Calculated properties

Ge5 Si3 (P3m1, no. 156) | GFN1-xTB (tight binding) | unit cell volume: 373.5 Å³ | number of formula units Z: 2